Formula; Symmetry; System; Functional; Initial state part of the shift [eV]
monoclinic lanthanum titanium niobium oxide (LaTiNbO6); C2; inner-shell 3d electrons of La atoms, reference: fcc lanthanum, in space group 225; r2SCAN meta-GGA; -3.29
alpha-ThSi2-type LaSi2; I41/amd; La 3d core level, reference: fcc lanthanum, in space group 225; r2SCAN meta-GGA; -0.24